DFT results

r²SCAN gives trigonal Zr$_2$NH$_3$ (space group P$\bar{3}$m1) a ΔH$_f$ of -0.83 eV atom⁻¹.